{"formula": "Zn₃As₂ (zinc arsenide)", "sg": "R-3c", "xc": "PET-MAD-S 1.6 (machine-learned potential)", "unit cell volume (hexagonal axes) [Å³]": 568.3, "number of atoms in the cell": 30}
{"formula": "SrVO3F", "sg": "Pnma", "xc": "r2SCAN+rVV10", "unit cell volume [Å³]": 317.3, "number of formula units Z": 4}
{"formula": "VAgGa₂", "sg": "P4/mmm", "xc": "DFT-PBEsol", "conventional cell volume [Å³]": 59.21, "number of formula units Z": 1}
{"formula": "LaRu₃V₂O₁₄", "sg": "C2", "xc": "r2SCAN+U", "volume of the unit cell (Z = 2) [Å³]": 500.4, "volume per atom [Å³]": 12.51}
{"formula": "Co₆Mn", "sg": "P-3m1", "xc": "PET-OMat-S (machine-learned potential)", "volume of the unit cell [Å³]": 149.2, "number of atoms in the cell": 14}
{"formula": "Gd₃TlC", "sg": "Pm-3m", "xc": "DFT (r2SCAN)", "unit cell volume [Å³]": 123.0, "number of atoms in the cell": 5}
{"formula": "TaNbAl₆", "sg": "C2/m", "xc": "DFT-PBEsol", "unit cell volume [Å³]": 499.9, "number of formula units Z": 4, "volume per atom [Å³]": 15.62}
{"formula": "Rb₃NaMg₆Sn₂O₁₂", "sg": "C2/m", "xc": "r2SCAN+rVV10", "cell volume V [Å³]": 575.0, "number of atoms in the cell": 48}
{"formula": "C₁₁H₉F₃RuS", "sg": "P-1", "xc": "r2SCAN+rVV10", "volume of the conventional unit cell (50 atoms) [Å³]": 528.5}
{"formula": "MgTe (magnesium telluride)", "sg": "C2/m", "xc": "HSE06+D3(BJ)", "unit cell volume [Å³]": 244.6, "number of atoms in the cell": 8}
{"formula": "C₁₃H₁₆N₄O₃", "sg": "P-1", "xc": "r2SCAN+rVV10", "unit cell volume [Å³]": 638.6, "number of atoms in the cell": 72}
{"formula": "KNaLiBr₃", "sg": "P2₁/m", "xc": "r2SCAN+rVV10", "conventional cell volume [Å³]": 345.2, "number of atoms in the cell": 12}